DFT results

At the r²SCAN with HSE06 band edges level, Ga-site Mg in Ga4O8Si (C2/m, #12) (site 4i at 0.24 0 0.64) (remark: further charges may be stable) shows a unpaired electrons (charge 0) of 1 and a unpaired electrons (charge -1) of 0.00.
According to r²SCAN with HSE06 band edges, an Ag antisite on the Zn site in AgO4VZn (I-4, #82) (remark: further charges may be stable) has a unpaired electrons (charge 0) of 1 and a unpaired electrons (charge -1) of 0.00.
At the r²SCAN+rVV10 with HSE06 band edges level, a Te antisite on the Hg site in Cd3HgTe4 (P-4m2, #115) (remark: further charges may be stable) shows a unpaired electrons (charge +2) of 0.00, a unpaired electrons (charge +1) of 1, a unpaired electrons (charge 0) of 0.00 and a unpaired electrons (charge -2) of 0.00.
At the r²SCAN with HSE06 band edges level, Mg-site Cu in Li2Mg2O12S3 (Pbcn, #60) shows a unpaired electrons (charge +1) of 2, a unpaired electrons (charge 0) of 1, a unpaired electrons (charge -1) of 0.00, a unpaired electrons (charge -2) of 1 and a unpaired electrons (charge -3) of 0.00.
According to r²SCAN+rVV10 with HSE06 band edges, Se-site N in In2Se2Te (I41md, #109) has a unpaired electrons (charge 0) of 1 and a unpaired electrons (charge -1) of 0.00.
According to r²SCAN with HSE06 band edges, N on S's site in Cu2CdSiSe2S2 (C2) (remark: further charges may be stable) has a unpaired electrons (charge 0) of 1 and a unpaired electrons (charge -1) of 0.00.
At the r²SCAN with HSE06 band edges level, O-site N in Ga3O14SbSi2Sr3 (P321, #150) (site 6g at 0.09 0.22 0.77) shows a unpaired electrons (charge +2) of 1, a unpaired electrons (charge +1) of 0.00, a unpaired electrons (charge 0) of 1 and a unpaired electrons (charge -1) of 0.00.
At the r²SCAN with HSE06 band edges level, O-site N in RbOH·H2O (Cmc21, #36) (site 4a at 0 0.47 0.1) shows a unpaired electrons (charge +1) of 2, a unpaired electrons (charge 0) of 1 and a unpaired electrons (charge -1) of 0.00.
According to r²SCAN with HSE06 band edges, interstitial Cu in CaCu2S2 (P-3m1) has a unpaired electrons (charge +1) of 0.00, a unpaired electrons (charge 0) of 1 and a unpaired electrons (charge -1) of 0.00.
At the r²SCAN with HSE06 band edges level, a missing F atom in ErFMoO4 (P21/c, #14) (remark: further charges may be stable) shows a unpaired electrons (charge +1) of 0.00 and a unpaired electrons (charge 0) of 1.
At the r²SCAN with HSE06 band edges level, Al on Hf's site in Hf3O3N2 (Cm) (site 2a at 0.73 0 0.88) shows a unpaired electrons (charge 0) of 1 and a unpaired electrons (charge -1) of 0.00.
At the r²SCAN with HSE06 band edges level, a Ge antisite on the Ga site in Ga2Ge2O8Sr (P21/c, #14) (site 4e at 0.07 0.69 0.05) shows a unpaired electrons (charge +1) of 0.00, a unpaired electrons (charge 0) of 1 and a unpaired electrons (charge -1) of 0.00.
According to r²SCAN with HSE06 band edges, O-site N in Ruddlesden–Popper BaIn2La2O7 (site 8h at 0 0.5 0.11) (remark: further charges may be stable) has a unpaired electrons (charge +3) of 0.00, a unpaired electrons (charge +2) of 1, a unpaired electrons (charge +1) of 0.00, a unpaired electrons (charge 0) of 1 and a unpaired electrons (charge -1) of 0.00.
At the r²SCAN with HSE06 band edges level, a missing O atom in brownmillerite C2A (site 8c at 0.01 0.75 0.24) (remark: further charges may be stable) shows a unpaired electrons (charge +2) of 0.00, a unpaired electrons (charge +1) of 1 and a unpaired electrons (charge 0) of 0.00.
At the r²SCAN with HSE06 band edges level, a Si interstitial in α-trisilicon tetranitride shows a unpaired electrons (charge +3) of 1, a unpaired electrons (charge +2) of 0.00, a unpaired electrons (charge +1) of 1, a unpaired electrons (charge 0) of 0.00, a unpaired electrons (charge -1) of 1 and a unpaired electrons (charge -2) of 0.00.
According to r²SCAN with HSE06 band edges, a Nb interstitial in CoNbO4 (C2/m, #12) has a unpaired electrons (charge +5) of 0.00, a unpaired electrons (charge +4) of 1 and a unpaired electrons (charge +3) of 0.00.
According to r²SCAN with HSE06 band edges, a missing Mg atom in MgSe3Zn2 (Cc, #9) has a unpaired electrons (charge -1) of 1 and a unpaired electrons (charge -2) of 0.00.
According to r²SCAN with HSE06 band edges, K on Ba's site in Ba7Zr(BO3)6 (R-3) (site 18f at 0.04 0.47 0.31) (remark: further charges may be stable) has a unpaired electrons (charge 0) of 1 and a unpaired electrons (charge -1) of 0.00.
At the r²SCAN+rVV10 with HSE06 band edges level, a missing Te atom in sulvanite-type Cu3NbTe4 shows a unpaired electrons (charge +1) of 1, a unpaired electrons (charge 0) of 0.00 and a unpaired electrons (charge -1) of 1.
According to r²SCAN with HSE06 band edges, an Al antisite on the Ge site in Al2GeO6Sr (C2/c, #15) (remark: further charges may be stable) has a unpaired electrons (charge 0) of 1 and a unpaired electrons (charge -1) of 0.00.
At the r²SCAN+rVV10 with HSE06 band edges level, Te-site Sb in zinc telluride (P63mc, #186) (site 2b at 1/3 2/3 0.47) shows a unpaired electrons (charge 0) of 1 and a unpaired electrons (charge -1) of 0.00.
According to r²SCAN with HSE06 band edges, Si-site P in calcium thiosilicate (Pnma, #62) has a unpaired electrons (charge +1) of 0.00, a unpaired electrons (charge -1) of 0.00, a unpaired electrons (charge -2) of 1 and a unpaired electrons (charge -3) of 0.00.
According to r²SCAN with HSE06 band edges, Se-site S in pyrite-type iron diselenide has a unpaired electrons (charge +1) of 1 and a unpaired electrons (charge 0) of 0.00.
At the r²SCAN+rVV10 with HSE06 band edges level, a missing Mo atom in Mo2SSe3 (P3m1, #156) (site 1b at 1/3 2/3 0.49) shows a unpaired electrons (charge +1) of 1, a unpaired electrons (charge 0) of 2, a unpaired electrons (charge -1) of 3 and a unpaired electrons (charge -2) of 4.